DFT results

At the HSE06+SOC level, valence-band holes in trigonal Ca₃P₆O₆N₈ [#147] shows a Seebeck coefficient at 600 K (doping 1e+18 per cm³) of 675 μV/K, a Seebeck coefficient at 600 K (doping 1e+19 per cm³) of 476 μV/K, a Seebeck coefficient at 600 K (doping 1e+20 per cm³) of 279 μV/K and a Seebeck coefficient at 600 K (doping 1e+21 per cm³) of 93 μV/K.
At the r2SCAN+U level, monoclinic SnWF₅ [#15] shows an electrons per atom (filled shells, Sn 5s) of 1.8, a band centre from the valence band top (filled shells, Sn 5s) of -4.00 eV, an electrons per atom (filled shells, Sn 5p) of 0.8, a band centre from the valence band top (filled shells, Sn 5p) of -4.92 eV, an electrons per atom (filled shells, W 5d) of 3.8 and a band centre from the valence band top (filled shells, W 5d) of -2.41 eV.